Compound, Space group, Method, Result
ZrPN3, C2/c, DFT-r2SCAN, distance to the convex hull 0.0 meV per atom; crystal binding energy relative to isolated atoms 5.89 eV/atom; density ρ 4.94 g/cm³
AuIrBr4, C2/c, r2SCAN+rVV10, distance to the convex hull 83 meV per atom; crystal binding energy relative to isolated atoms 3.10 eV/atom; density ρ 6.30 g/cm³; energy of formation including the spin-orbit interaction -0.199 eV/atom